DFT results

crystal, space group, functional, result
TiTe, Pnma, DFT-LDA, cell volume (Z = 4) 163.2 Å³
Ga2SiS5, Cmc21, r²SCAN+rVV10, volume of the unit cell (Z = 4) 685.8 Å³
TiMoGe2, Imm2, r²SCAN+D3(BJ)-ATM, cell volume 121.3 Å³; number of atoms in the cell 8
Fe4Pt3Pd2, C2/m, DFT (PBEsol), unit cell volume 244.2 Å³; number of atoms in the cell 18
SrO2, Pa-3, r2SCAN meta-GGA, cell volume V 190.7 Å³; number of atoms in the cell 12
MgHg3SeTe3, P3m1, PET-MAD-S 1.6 (machine-learned potential), volume of the conventional unit cell 269.4 Å³; number of formula units Z 1; volume per atom 33.67 Å³
ScCuAl2, P4/mmm, r2SCAN meta-GGA, unit cell volume 63.84 Å³; number of atoms in the cell 4; volume per atom 15.96 Å³
CoNiGeSi, P21, PET-OMat-S (machine-learned potential), unit cell volume (Z = 2) 95.62 Å³
YAuO2, P63/mmc, r²SCAN+rVV10, unit cell volume 130.5 Å³; number of formula units Z 2
ScYSe3, P21/m, DFT-LDA, unit cell volume 247.4 Å³; number of atoms in the cell 10
RbSrCO3F, P-6m2, r2SCAN meta-GGA, cell volume V 116.2 Å³; number of atoms in the cell 7
PtOS, P3m1, vdW-DF-cx, cell volume V 41.26 Å³; number of atoms in the cell 3; volume per atom 13.75 Å³
Pb2ZrTiO6, Amm2, DFT (PBEsol), volume of the conventional unit cell (20 atoms) 269.4 Å³
SiSn2GeO8, Cmm2, LDA+U, unit cell volume 246.3 Å³; number of formula units Z 2
TaNbW2, C2/c, DFT (PBE), volume of the unit cell 271.7 Å³; number of formula units Z 4; volume per atom 16.98 Å³
InAlTe2, Pnma, DFT-LDA, conventional cell volume (16 atoms) 464.5 Å³; volume per atom 29.03 Å³